DFT results

Q: What does r2SCAN+D4 give for trigonal Ca2SF2 in P-3m1 ([0001]–[1-100] shear strain: +4.5%)?
A: The low-frequency dielectric constant is 8.6.

Task: estimate the DFT-r2SCAN result for Ca4Al6CrO16 in I-4.
Answer: E_form -3.13 eV atom⁻¹